DFT results

Calculations on ordered Mg0.25Cd0.5Zn0.25O (space group R3m, rhombohedral) (+1.8% shear strain between [0001] and [11-20]) with MACE-MPA-0 (machine-learned potential) yield an energy relative to the unstrained cell of 0.241 meV/atom and a shear stress of 0.295 GPa.
With r2SCAN, we obtain for NaTl3Mo2O8 (space group P-3m1, trigonal) an energy of formation of -1.82 eV/atom.
With r2SCAN, we obtain for Pd8CuTe2 (space group Immm, orthorhombic) a volume of 16.5 Å³/atom.
With r2SCAN+rVV10, we obtain for cubic SrSe(100) grown on tetragonal Zr3GeO8(001) a work of separation of 0.614 J/m², a shortest distance across of 2.33 Å and an interface dipole of -0.650 eV.